FeAs2S4 (space group Pnma) | r2SCAN meta-GGA | lowest optical phonon frequency ω_opt(Γ): 38 1/cm